DFT results

HfTi3Si4 (Pmmm), -3% uniaxial strain along [100] | LDA (VWN) | DOS near EF (about ±0.2 eV) 0.591 states/eV per atom
CsRbNpCl6 (P-31c) | HSE | calculated energy gap 3.61 eV
Ti3Sb2 (titanium antimonide) (Pnma, No. 62) | r²SCAN | E_form -0.54 eV/atom
Ru2Re(NH3)10Cl10 (C2/m, No. 12) | r²SCAN+rVV10 | spacing between the uppermost valence band and the next one of like spin 0.00 eV